{"compound": "P-1 In4Sn3O12(01-1) on Fm-3m HfO2(111)", "method": "r2SCAN+rVV10 with HSE06 band edges", "hole barrier from the film into the substrate [eV]": -0.56, "electron barrier from the substrate into the film [eV]": -3.21}
{"compound": "cubic SrO(100)/tetragonal SnO(001)", "method": "r2SCAN+rVV10 with HSE06 band edges", "hole barrier from the film into the substrate [eV]": -0.89, "electron barrier from the substrate into the film [eV]": 3.64}
{"compound": "perovskite LaLuO₃(001)/rhombohedral NaHF₂(011̄2)", "method": "r2SCAN+rVV10 with HSE06 band edges", "hole barrier from the film into the substrate [eV]": 4.85, "electron barrier from the substrate into the film [eV]": 1.99}
{"compound": "cubic CdTe(110)/cubic PtP₂(110)", "method": "r2SCAN+rVV10 with HSE06 band edges", "hole barrier from the film into the substrate [eV]": -0.19, "electron barrier from the substrate into the film [eV]": -0.65}
{"compound": "cubic GaAs(110)/tetragonal AlInP₂(100) [zincblende (110)], coincidence cell 3", "experiment": "the interface of GaAs with In0.5Al0.5P: valence band offset = 0.62 eV (GaAs's edge is the higher), conduction band offset = 0.31 eV (In0.5Al0.5P's edge is the higher)", "method": "r2SCAN+rVV10 with dielectric-dependent hybrid r2SCAN band edges", "remark": "this method missed its lab check", "hole barrier from the film into the substrate [eV]": 0.67, "electron barrier from the substrate into the film [eV]": -0.35}
{"compound": "α-BiNbO₄(010)/SiO₂(101) (P4₁2₁2)", "method": "r2SCAN+rVV10 with HSE06 band edges", "hole barrier from the film into the substrate [eV]": 2.22, "electron barrier from the substrate into the film [eV]": -1.20}
{"compound": "tetragonal Ga₂AsP(001) [zincblende (100)]/tetragonal ZrO₂(001)", "method": "r2SCAN+rVV10 with HSE06 band edges", "hole barrier from the film into the substrate [eV]": 4.25, "electron barrier from the substrate into the film [eV]": 0.316}
{"compound": "tetragonal ZnGeAs₂(100)/tetragonal Si₃Ge(110) [diamond structure (100)], coincidence cell 3", "method": "HSE06", "remark": "not checked against measurements", "hole barrier from the film into the substrate [eV]": 0.30, "electron barrier from the substrate into the film [eV]": 0.51}
{"compound": "Fm-3m Rb2O(110) on I41/amd ScVO4(101)", "method": "r2SCAN+rVV10 with HSE06 band edges", "hole barrier from the film into the substrate [eV]": 2.60, "electron barrier from the substrate into the film [eV]": 1.21}
{"compound": "rhombohedral Ga₂O₃(011̄2)/hexagonal ZnO(101̄0)", "method": "r2SCAN+rVV10 with HSE06 band edges", "hole barrier from the film into the substrate [eV]": -1.13, "electron barrier from the substrate into the film [eV]": 0.979}
{"compound": "orthorhombic AlInN₂(100) [wurtzite (11-20)]/rocksaline MgMoN₂(101̄0)", "method": "r2SCAN+rVV10 with HSE06 band edges", "hole barrier from the film into the substrate [eV]": -1.74, "electron barrier from the substrate into the film [eV]": -0.50}
{"compound": "SiC(110) (F4̄3m)/TiO₂(100) (P4₂/mnm), coincidence cell 3", "method": "r2SCAN+rVV10 with HSE06 band edges", "hole barrier from the film into the substrate [eV]": 1.20, "electron barrier from the substrate into the film [eV]": 0.0470}
{"compound": "tetragonal Ga₂AsP(100) [zincblende (110)]/tetragonal ZnSiAs₂(110)", "method": "r2SCAN+rVV10", "remark": "not checked against measurements", "hole barrier from the film into the substrate [eV]": -0.07, "electron barrier from the substrate into the film [eV]": 0.00}
{"compound": "orthorhombic Ag₂SiO₃(001)/hexagonal CdS(112̄0)", "method": "r2SCAN+rVV10 with HSE06 band edges", "hole barrier from the film into the substrate [eV]": -0.140, "electron barrier from the substrate into the film [eV]": -0.312}
{"compound": "rhombohedral BaTiO₃(112̄0)/cubic Na₂Se(110)", "method": "r2SCAN+rVV10 with HSE06 band edges", "hole barrier from the film into the substrate [eV]": -1.35, "electron barrier from the substrate into the film [eV]": -0.63}
{"compound": "cubic NaCl(100)/orthorhombic Cs₂Se₃(010)", "method": "r2SCAN+rVV10 with HSE06 band edges", "hole barrier from the film into the substrate [eV]": -3.10, "electron barrier from the substrate into the film [eV]": 1.94}